r²SCAN run on Ti3Ir2CuGa2Al (space group No. 38) finished: net magnetization = 0.00 μB/atom
HSE06 run on ordered Si0.5Sn0.5 (space group No. 95) finished: length of lattice vector a = 6.005 Å, lattice constant c = 5.949 Å, density = 4.546 g/cm3, mean nearest-neighbor separation = 2.518 Å, smallest separation between two non-hydrogen atoms = 2.431 Å
HSE06 with spin–orbit coupling run on SiS (space group Cmc21), electrons finished: Seebeck coefficient S at T = 900 K and doping concentration 1e+18 cm⁻³ = -472 μV K⁻¹, Seebeck coefficient S at T = 900 K and doping concentration 1e+19 cm⁻³ = -382 μV K⁻¹, Seebeck coefficient S at T = 900 K and doping concentration 1e+20 cm⁻³ = -194 μV K⁻¹
r²SCAN run on Ac2CuRuO6 (space group No. 87) finished: DOS(EF) (with SOC) = 0.18 per eV per atom
r²SCAN run on SrLaPd2 (space group No. 11) finished: Vzz at the Sr nucleus = -1.97 ×10²¹ V/m², asymmetry parameter η of the Sr EFG tensor = 0.71, absolute value of the nuclear quadrupole coupling constant of strontium = 14.5 MHz, Sr NQR frequency ν_NQR (highest line) = 2.32 MHz, Vzz at the La nucleus = 1.83 ×10²¹ V/m², asymmetry parameter η of the La EFG tensor = 0.81
r2SCAN+rVV10 run on TlSrCuCl4 (space group No. 11) finished: energy above hull (E_hull) = 40 meV/atom, atomization energy per atom = 3.71 eV/atom, density = 4.59 g/cm3, ΔEf with SOC = -1.730 eV/atom
r2SCAN+U run on Ba2YFe3O8(101) surface (space group No. 123), a half-occupied layer of O termination above O and BaFe, from the bulk band edges finished: E_vac − E_CBM = 2.46 eV
PET-MAD-S 1.6 (machine-learned potential) run on Zr3Ta6BC2 (space group C2/m) finished: cell volume per atom = 16.6 Å3/atom
r²SCAN run on ZrFe2B2 (space group No. 139) finished: μ_Zr = -0.05 Bohr magnetons, μ_Fe = 2.08 Bohr magnetons, μ_B = -0.06 Bohr magnetons
r²SCAN run on MgZrCu (space group No. 107) finished: μ_0M_s = 0.17 T, spin polarization of the density of states at the Fermi level = 8 %
PBEsol run on YRuCu (space group No. 74) finished: lowest optical-branch frequency at the BZ center (negative for an imaginary mode) = 120.2 1/cm
r²SCAN run on Ti8RhPd3 (space group No. 123) finished: average Bader volume of Rh = 21.4 Å3, average Bader volume of Pd = 21.4 Å3
DD-r2SCANH run on Pb2SbAsO4I2 (space group No. 38) finished: calculated Eg = 3.05 eV
r2SCAN+rVV10 run on (H3O)Br·2H2O (space group No. 1) finished: E_form = -0.96 eV/atom
r²SCAN run on Sr2YAlS5(010) surface (space group No. 36), S termination above S, from the bulk band edges finished: surface IP = 6.94 eV
r²SCAN run on Tl4HgPu3O12 (space group No. 229) finished: E_form = -1.88 eV/atom